Calculated properties

* TaNiPd4Au4 (space group C2/m, #12), (100)-oriented surface: RPA, on RPBE's structures E_ads^RPA(CO) -0.38 eV